Simulation summary

compound  space group  system  theory  result
Y4AlBi5  I4/m  fixed Y4AlSb5 cell  DFT (PBEsol)  electronic DOS in a window of about ±0.2 eV centered on the Fermi energy 0.371 states/eV per atom
CrRu3  Pmm2  -  MS-PBEl  electronic DOS in a window of about ±0.2 eV centered on the Fermi energy 0.951 states/eV per atom; avg. Fermi velocity vF 3.946 10⁵ m/s
HfZr2O  Cmmm  -  LAK  electronic DOS in a window of about ±0.2 eV centered on the Fermi energy 0.395 states/eV per atom; avg. Fermi velocity vF 4.778 10⁵ m/s
Cu2GeSTe2  Imm2  shear strain of +0.75% between the [100] and [010] directions  DFT (r2SCAN)  electronic DOS in a window of about ±0.2 eV centered on the Fermi energy 0.256 states/eV per atom; E_strain 0.080 meV per atom; shearing stress (τ) 0.145 GPa
Sr3CuAg2As3  R32  -3% (10-10) biaxial strain  HSE12s  electronic DOS in a window of about ±0.2 eV centered on the Fermi energy 0.051 states/eV per atom; E_strain 16.64 meV per atom; direction-averaged in-plane stress σip (positive for tension) -3.820 GPa
Sc2CuGa2  C2/m  (010) surface, 8.2 Å film  DFT (r2SCAN)  electronic DOS in a window of about ±0.2 eV centered on the Fermi energy 0.714 states/eV per atom
LaCd2  P6/mmm  -  BEEF-vdW  electronic DOS in a window of about ±0.2 eV centered on the Fermi energy 0.802 states/eV per atom; avg. Fermi velocity vF 4.570 10⁵ m/s
V4Cr5  I4/mmm  -  HSEsol  electronic DOS in a window of about ±0.2 eV centered on the Fermi energy 0.581 states/eV per atom
Co3NiCu2  Amm2  -  DFT (LDA)  electronic DOS in a window of about ±0.2 eV centered on the Fermi energy 1.284 states/eV per atom; electron spin polarization in an energy window around EF -70.45 %; maximum local spin moment 1.553 Bohr magnetons
W2PtNi  Pmm2  -  optB88-vdW  electronic DOS in a window of about ±0.2 eV centered on the Fermi energy 0.717 states/eV per atom; avg. Fermi velocity vF 3.674 10⁵ m/s
Zn4GaAl  Pmmm  -  SG4  electronic DOS in a window of about ±0.2 eV centered on the Fermi energy 0.278 states/eV per atom
Pd3Cu2In2  R-3m  -1% (0001) biaxial strain  DFT (r2SCAN)  electronic DOS in a window of about ±0.2 eV centered on the Fermi energy 0.335 states/eV per atom; E_strain 2.776 meV per atom; direction-averaged in-plane stress σip (positive for tension) -2.851 GPa
Ni6CuAu  P2/m  -  N12  electronic DOS in a window of about ±0.2 eV centered on the Fermi energy 1.423 states/eV per atom; electron spin polarization in an energy window around EF -72.15 %; maximum local spin moment 0.480 Bohr magnetons
ZnRh2In  Fm-3m  -  MS-PBEl  electronic DOS in a window of about ±0.2 eV centered on the Fermi energy 0.307 states/eV per atom; avg. Fermi velocity vF 7.220 10⁵ m/s
TaZnAl2  I-4m2  -  HISS  electronic DOS in a window of about ±0.2 eV centered on the Fermi energy 0.242 states/eV per atom; avg. Fermi velocity vF 7.512 10⁵ m/s; G_VRH 97.46 GPa; Young's modulus (Voigt–Reuss–Hill average) 237.3 GPa; C11 224.7 GPa; C12 144.6 GPa
FeNi2Ag  R-3m  -  DFT (PBEsol)  electronic DOS in a window of about ±0.2 eV centered on the Fermi energy 0.844 states/eV per atom; avg. Fermi velocity vF 3.825 10⁵ m/s; electron spin polarization in an energy window around EF -59.55 %; G_VRH 64.77 GPa; Young's modulus (Voigt–Reuss–Hill average) 173.2 GPa; C11 291.8 GPa
Nb2V2CN3  Cmmm  -  vdW-DF3-opt1  electronic DOS in a window of about ±0.2 eV centered on the Fermi energy 0.592 states/eV per atom
Pd2CoSn4  C2/m  -  WC  electronic DOS in a window of about ±0.2 eV centered on the Fermi energy 0.486 states/eV per atom
hafnium digermanide (HfGe2)  P6222  fixed TaGe2 cell  DFT (PBEsol)  electronic DOS in a window of about ±0.2 eV centered on the Fermi energy 0.346 states/eV per atom
Mg3RuNi2In3  P-62m  -  r2SCAN+rVV10  electronic DOS in a window of about ±0.2 eV centered on the Fermi energy 0.647 states/eV per atom
NbCu2  P6/mmm  pressure: 12 GPa  DFT (PBEsol)  electronic DOS in a window of about ±0.2 eV centered on the Fermi energy 0.299 states/eV per atom; avg. Fermi velocity vF 5.457 10⁵ m/s
BaPd3Ni2  P6/mmm  -  DFT (PBEsol)  electronic DOS in a window of about ±0.2 eV centered on the Fermi energy 1.251 states/eV per atom; G_VRH 50.06 GPa; Young's modulus (Voigt–Reuss–Hill average) 132.4 GPa; C11 169.8 GPa; C12 86.42 GPa; C13 100.3 GPa
YAuGa  C2/m  -  r2SCAN+rVV10  electronic DOS in a window of about ±0.2 eV centered on the Fermi energy 0.347 states/eV per atom
TiPdNiGa  F-43m  -  DFT (LDA)  electronic DOS in a window of about ±0.2 eV centered on the Fermi energy 0.820 states/eV per atom; avg. Fermi velocity vF 2.912 10⁵ m/s